Calculated properties

Compound; Symmetry; System; Theory; Surface energy σ [J m-2]
YThCrCoSi4; Pmmn; (011) surface; DFT-r2SCAN; 1.57
CaTi2WO8; C2/m; (100) surface, 3.5 Å film; DFT-r2SCAN; 1.59
Hf3Si2; P4/mbm; (211) surface; DFT-r2SCAN; 2.11
Mn7Si2B6; Pmmn; (112) surface; DFT-r2SCAN; 2.17
Cs2Li3I5; C2/m; (001) surface, ending in half a plane of I over I and Li; r²SCAN+rVV10; 0.24
Cd3 Pd1 Rb1 (11-26); R-3m, rhombohedral; -; r²SCAN+rVV10; 0.64
Mo1 V6 W5 (0 0 1); Immm, orthorhombic; t_film = 6.4 Å; DFT-PBEsol; 3.32
ordered W0.5Mo0.5Si (1 1 0); P4mm, tetragonal; t_film = 8.9 Å; PET-OMat-S (machine-learned potential); 2.18